DFT results

DFT-PBEsol predicts that Ti2ZrMoC4 [R3m] has a cell volume (hexagonal axes, 24 atoms) of 254.7 Å³.

DFT (r2SCAN) gives AgGe [I4/mmm] a cell volume of 196.4 Å³ and a number of atoms in the cell of 8.

PET-OMat-S (machine-learned potential) gives GeHf3N8Si2 [Pm, monoclinic] a cell volume of 196.0 Å³, a number of atoms in the cell of 14 and a volume per atom of 14.00 Å³.

hybrid DFT (HSE06) predicts that AgBaGeSr [R3m, rhombohedral] has a cell volume (hexagonal axes, Z = 3) of 480.3 Å³.